{"compound": "Mg1 O6 W1 Zr1", "space_group": "No. 102", "method": "DFT (r2SCAN)", "energy above hull [meV/atom]": 73, "cohesive energy [eV/atom]": 6.55, "density [g/cm³]": 6.28, "formation energy with spin-orbit coupling [eV/atom]": -2.938}
{"compound": "Ca1 Ce1 Cu1 Se3", "space_group": "No. 63", "method": "r²SCAN+rVV10", "energy above hull [meV/atom]": 38, "cohesive energy [eV/atom]": 4.85, "density [g/cm³]": 5.45}
{"compound": "Ba2 Np1 O6 Tl1", "space_group": "No. 12", "method": "DFT (r2SCAN)", "energy above hull [meV/atom]": 84, "cohesive energy [eV/atom]": 5.43, "density [g/cm³]": 7.34, "formation energy with spin-orbit coupling [eV/atom]": -2.694}
{"compound": "At3 P1 Zn3", "space_group": "No. 6", "method": "r²SCAN+rVV10", "energy above hull [meV/atom]": 4, "density [g/cm³]": 6.55, "formation energy with spin-orbit coupling [eV/atom]": -0.311}
{"compound": "Be2 Br8 Rb1 Y1", "space_group": "No. 148", "method": "r²SCAN+rVV10", "energy above hull [meV/atom]": 33, "cohesive energy [eV/atom]": 3.67, "density [g/cm³]": 3.98}
{"compound": "TeSe2", "space_group": "C2/m", "method": "r²SCAN+rVV10", "energy above hull [meV/atom]": 58, "cohesive energy [eV/atom]": 2.59, "density [g/cm³]": 4.92, "formation energy with spin-orbit coupling [eV/atom]": 0.044}
{"compound": "Tl3Tm3NpS8", "space_group": "R-3m", "method": "r²SCAN+rVV10", "remark": "4f levels left out", "energy above hull [meV/atom]": 20, "density [g/cm³]": 6.70, "net moment without 4f moments [μB per formula unit]": 0.00, "formation energy with spin-orbit coupling [eV/atom]": -1.706}
{"compound": "Ag1 F5 Rh1", "space_group": "No. 15", "method": "DFT (r2SCAN)", "energy above hull [meV/atom]": 15, "cohesive energy [eV/atom]": 3.41, "density [g/cm³]": 5.03}